HSE06 + SOC predicts that p-type transport in LaN5Si3 [P212121] has a Seebeck coefficient (1e+18 cm⁻³ doping, 900 K) of 774 uV/K, a Seebeck coefficient (1e+19 cm⁻³ doping, 900 K) of 576 uV/K, a Seebeck coefficient (1e+20 cm⁻³ doping, 900 K) of 378 uV/K and a Seebeck coefficient (1e+21 cm⁻³ doping, 900 K) of 183 uV/K.

r2SCAN meta-GGA predicts that Ba3Cu2In9 [Immm] has an enthalpy of formation of -0.38 eV/atom.

HSE06 hybrid DFT gives CS14 [R-3m] a calculated smallest direct gap of 3.50 eV and a calculated SOC-corrected band gap of 3.34 eV.

r2SCAN meta-GGA gives Mo3Cr [Fm-3m] a net magnetic moment μ of 0.08 μB per atom.

r2SCAN meta-GGA predicts that Ca2RhPt3Si4 [P-4m2] has an unscreened plasma energy of the conduction electrons of 4.20 eV, a smallest eigenvalue of the unscreened plasma frequency tensor of 1.89 eV, a lowest volume plasmon energy E_p of 18.00 eV, a LSPR quality factor −ε′/ε″ (λ = 633 nm) of 0.33, a solar energy absorption of an opaque layer of 38 % and a luminous transmittance T_lum for a 10 nm thin film of 30 %.

DFT (PBEsol) gives Al4Ir3Pt [P4/mmm] (remark: without LO-TO splitting) an ω_max(Γ) of 429 cm^-1.

HSEsol gives corundum-type O3Ti2 a lattice parameter a of 5.135 Å and a unit cell dimension c of 13.427 Å. Experimentally, it has a = 5.172, c = 13.68 Å.

r2SCAN meta-GGA gives Th3CmO8 [R-3m] a total moment μ_tot of 6 μB per formula unit, a saturation magnetisation μ_0M_s of 0.41 T and a spin polarisation P(E_F) of 100 %.

r2SCAN+U predicts that GeMnO6Ti2 [R3] has an antiferromagnetic transition temperature of 1.3 K, a T_MF of 3.0 K and a Curie–Weiss temperature of -5.7 K.

r2SCAN meta-GGA gives Rb3MoO3F3 [R3] a shortest Mo–O distance of 1.76 Å, a shortest Mo–F distance of 2.11 Å and a shortest Rb–F distance of 2.67 Å.

PBE0 predicts that a C–N defect pair (C_O–N_O) in beta-Ga2O3 (remark: C_O–N_O(+4) may not be converged; the host may rearrange around C_O–N_O(+4)) has a (4+/3+) level relative to the valence band maximum of 0.83 eV.

r2SCAN+rVV10 predicts that amorphous Zn62W20Ge18 oxide (remark: a learned potential made the glass; this method failed its lab check; its conductivities tend to be low) has an Allen-Feldman thermal conductivity at 600 K of 0.724 W/(m·K).

WC predicts that Ti2AlC MAX phase [P63/mmc] (+1% uniaxial strain along [0001]) has a DOS near E_F (about ±0.2 eV) of 0.353 states/eV per atom.

HSE06 hybrid DFT gives a disordered solid solution of Zn0.5Cd0.5GeAs2 [I-42d] a calculated bowing constant of the band gap of 0.19 eV.

r2SCAN meta-GGA gives Al2Fe8Si [C2/m] a Fe 3d contribution to N(E_F) in states per eV per Fe atom of 0.62, an Al 3p contribution to N(E_F) in states per eV per Al atom of 0.21 and a Si 3p contribution to N(E_F) in states per eV per Si atom of 0.27.

r2SCAN+rVV10 gives amorphous Ti75Bi25 oxide (remark: a learned potential made the glass; this method failed its lab check; its conductivities tend to be low) an Allen-Feldman thermal conductivity at 600 K of 1.12 W/(m·K).